First-principles data

r2SCAN+rVV10 with HSE06 band edges run on NiSi₂(110)/MoSSe monolayer (S side down) (remark: this method failed a lab check: a barrier's change between two contacts, against spectra) finished: E_c − E_F at the interface = 0.641 eV, E_F − E_v at the interface = 1.31 eV
r2SCAN run on monoclinic SmPm₂K₃O₆ (space group C2/m, no. 12) finished: electron band mass = 0.70 m_0
PBEsol run on rhombohedral CoIr₃ (space group R-3m, no. 166) finished: mean atomic volume = 13 Å³/atom
r2SCAN+rVV10 shifted to the HSE06 gap run on orthorhombic NiLaBaSe₃ (space group Cmcm, no. 63) finished: calculated E_onset − E_g = 0.32 eV, direct absorption edge (α = 10 μm⁻¹) = 1.83 eV, α_dir(589 nm) = 5.1 per μm, limiting efficiency of a 0.5-micrometre-thick solar cell based on the direct absorption spectrum = 21.9 %